monoclinic Ba5SrTe6 (barium strontium telluride) (C2/m); r2SCAN+rVV10; vibrational free energy at 50 K: 14 meV/atom; vibrational free energy at 100 K: 5 meV/atom; vibrational free energy at 200 K: -28 meV/atom; vibrational free energy at 298 K: -73 meV/atom; vibrational free energy at 600 K: -257 meV/atom; vibrational free energy at 1000 K: -561 meV/atom
monoclinic Ba2SiTe2S2 (P21/m); r2SCAN+rVV10; vibrational free energy at 50 K: 30 meV/atom; vibrational free energy at 100 K: 23 meV/atom; vibrational free energy at 200 K: -1 meV/atom; vibrational free energy at 298 K: -37 meV/atom; vibrational free energy at 600 K: -187 meV/atom; vibrational free energy at 1000 K: -446 meV/atom
La2O(CN2)2 (C2/c); r2SCAN; vibrational free energy at 50 K: 93 meV/atom; vibrational free energy at 100 K: 92 meV/atom; vibrational free energy at 200 K: 82 meV/atom; vibrational free energy at 298 K: 64 meV/atom; vibrational free energy at 600 K: -22 meV/atom; vibrational free energy at 1000 K: -188 meV/atom
LuRhO3 perovskite; r2SCAN; vibrational free energy at 50 K: 64 meV/atom; vibrational free energy at 100 K: 62 meV/atom; vibrational free energy at 200 K: 52 meV/atom; vibrational free energy at 298 K: 34 meV/atom; vibrational free energy at 600 K: -57 meV/atom; vibrational free energy at 1000 K: -234 meV/atom